Computed values

* Li2NiGe (R-3m): r2SCAN net magnetic moment μ 0.00 μB per atom
* PbGa2O4 (Ama2): PBE net magnetic moment μ 0.00 μB per atom